Simulation summary

r2SCAN and HSE06 predicts that orthorhombic LiO₂ has an ε∞ of 2.74, an ionic part of the relative permittivity of 3.94, an index of refraction of 1.66, a birefringence of 0.134, a reflectivity below the band gap of 0.061 and an electronic part of the polarisability (αel) of 2.35 Å³ per formula unit. r²SCAN predicts that theta-Al₂O₃ has an ε∞ of 2.97, an ionic part of the relative permittivity of 5.37, an index of refraction of 1.72, a birefringence of 0.010, a reflectivity below the band gap of 0.071 and an electronic part of the polarisability (αel) of 4.43 Å³ per formula unit. As measured, Al2O3 (corundum, R-3c) has a size of the birefringence of 0.008 (ruby and sapphire varieties). As measured, Al2O3 (phase not stated) has an electronic permittivity of 3.13 and a refractive index of 1.768 (single crystal, at 589.3 nm, 300 K). HSE predicts that Nb2P4O15 (space group P21) has an ε∞ of 2.73, an index of refraction of 1.65, a birefringence of 0.035, a reflectivity below the band gap of 0.060 and an electronic part of the polarisability (αel) of 25.8 Å³ per formula unit. HSE predicts that monoclinic wolframite ScNbO₄ has an ε∞ of 4.59, an index of refraction of 2.14, a birefringence of 0.115, a reflectivity below the band gap of 0.132 and an electronic part of the polarisability (αel) of 9.08 Å³ per formula unit. HSE gives perovskite SrHfS₃ (space group No. 62) an ε∞ of 6.06, an index of refraction of 2.46, a birefringence of 0.195, a reflectivity below the band gap of 0.178 and an electronic part of the polarisability (αel) of 17.1 Å³ per formula unit. r²SCAN predicts that rhombohedral K₃B₆O₁₀Cl (space group No. 160) has an ε∞ of 2.41, an ionic part of the relative permittivity of 3.07, an index of refraction of 1.55, a birefringence of 0.047, a reflectivity below the band gap of 0.047 and an electronic part of the polarisability (αel) of 19.8 Å³ per formula unit. In experiments on it, the size of the birefringence is 0.0464 (single crystal, at 1064 nm, minimum deviation). HSE predicts that AgPtPS2 (space group Cmc21) has an ε∞ of 11.6, an index of refraction of 3.41, a birefringence of 0.287, a reflectivity below the band gap of 0.299 and an electronic part of the polarisability (αel) of 17.1 Å³ per formula unit. r2SCAN and r2SCAN+rVV10 gives tetragonal CuIn₅Te₈ (space group No. 111) an ε∞ of 10.0, an ionic part of the relative permittivity of 3.01, an index of refraction of 3.16, a birefringence of 0.049, a reflectivity below the band gap of 0.270 and an electronic part of the polarisability (αel) of 85.6 Å³ per formula unit. HSE06, on the structure from r2SCAN+U gives trirutile CoTa₂O₆ an ε∞ of 4.80. r2SCAN and r2SCAN+rVV10 predicts that orthorhombic Ba₂ZrOSe₃ (space group No. 71) (remark: has imaginary modes) has an ε∞ of 6.26, an index of refraction of 2.50, a birefringence of 0.237, a reflectivity below the band gap of 0.184, an electronic part of the polarisability (αel) of 28.3 Å³ per formula unit and a highest infrared-active longitudinal optical mode frequency of 487 1/cm. r2SCAN+U and HSE06 predicts that monoclinic ZnNiP₄O₁₂ (space group No. 15) has an ε∞ of 2.67, an ionic part of the relative permittivity of 3.47, an index of refraction of 1.63, a birefringence of 0.018, a reflectivity below the band gap of 0.058 and an electronic part of the polarisability (αel) of 17.9 Å³ per formula unit. r2SCAN and HSE06 predicts that triclinic Ba₇Ta₃O₁₅ (space group No. 1) has an ε∞ of 3.90, an index of refraction of 1.97, a birefringence of 0.059, a reflectivity below the band gap of 0.107, an electronic part of the polarisability (αel) of 48.7 Å³ per formula unit and a highest infrared-active longitudinal optical mode frequency of 804 1/cm. HSE predicts that orthorhombic MgHgSe₂ (space group No. 31) has an ε∞ of 6.25, an index of refraction of 2.50, a birefringence of 0.084, a reflectivity below the band gap of 0.184 and an electronic part of the polarisability (αel) of 16.7 Å³ per formula unit. r2SCAN+U and HSE06 gives monoclinic RbVBP₂O₈(OH) (space group No. 14) an ε∞ of 2.61, an ionic part of the relative permittivity of 3.94, an index of refraction of 1.62, a birefringence of 0.050, a reflectivity below the band gap of 0.055 and an electronic part of the polarisability (αel) of 15.6 Å³ per formula unit. r2SCAN and r2SCAN+rVV10 predicts that monoclinic KTbGeS₄ (space group No. 4) has an ε∞ of 4.57, an ionic part of the relative permittivity of 4.79, an index of refraction of 2.14, a birefringence of 0.295, a reflectivity below the band gap of 0.131 and an electronic part of the polarisability (αel) of 22.6 Å³ per formula unit. r²SCAN gives olivine-type Ca₂GeO₄ an ε∞ of 3.01, an ionic part of the relative permittivity of 4.82, an index of refraction of 1.73, a birefringence of 0.047, a reflectivity below the band gap of 0.072 and an electronic part of the polarisability (αel) of 9.67 Å³ per formula unit. HSE predicts that tetragonal Sr₂CaWO₆ has an ε∞ of 3.81, an index of refraction of 1.95, a birefringence of 0.020, a reflectivity below the band gap of 0.104 and an electronic part of the polarisability (αel) of 16.0 Å³ per formula unit. r2SCAN and HSE06 predicts that monoclinic SnNbF₆ (space group No. 12) (remark: has imaginary modes) has an ε∞ of 2.48, an ionic part of the relative permittivity of 21.9, an index of refraction of 1.58, a birefringence of 0.031, a reflectivity below the band gap of 0.050 and an electronic part of the polarisability (αel) of 12.0 Å³ per formula unit. r2SCAN+U and HSE06 gives monoclinic InGa₂MoO₆ (space group No. 15) an ε∞ of 3.97, an ionic part of the relative permittivity of 5.46, an index of refraction of 1.99, a birefringence of 0.109, a reflectivity below the band gap of 0.110 and an electronic part of the polarisability (αel) of 14.4 Å³ per formula unit. HSE gives monoclinic Al(TeO₃)F (space group No. 14) an ε∞ of 3.42, an index of refraction of 1.85, a birefringence of 0.125, a reflectivity below the band gap of 0.089 and an electronic part of the polarisability (αel) of 7.79 Å³ per formula unit. r2SCAN and r2SCAN+rVV10 predicts that orthorhombic Sr₂ZnAs₂ (space group No. 72) has an ε∞ of 8.68, an ionic part of the relative permittivity of 8.99, an index of refraction of 2.95, a birefringence of 0.231, a reflectivity below the band gap of 0.243 and an electronic part of the polarisability (αel) of 22.8 Å³ per formula unit. r2SCAN+U and HSE06 gives Cr2UO6 (space group P-31m) an ε∞ of 5.87, an ionic part of the relative permittivity of 8.94, an index of refraction of 2.42, a birefringence of 0.069, a reflectivity below the band gap of 0.173 and an electronic part of the polarisability (αel) of 14.8 Å³ per formula unit. r²SCAN predicts that trigonal BaSbAsO₆ (space group No. 149) has an ε∞ of 3.29, an ionic part of the relative permittivity of 6.67, an index of refraction of 1.81, a birefringence of 0.126, a reflectivity below the band gap of 0.083 and an electronic part of the polarisability (αel) of 13.7 Å³ per formula unit. HSE gives In2SiF6 (space group Fmmm) an ε∞ of 3.21, an index of refraction of 1.79, a birefringence of 0.167, a reflectivity below the band gap of 0.080 and an electronic part of the polarisability (αel) of 14.4 Å³ per formula unit.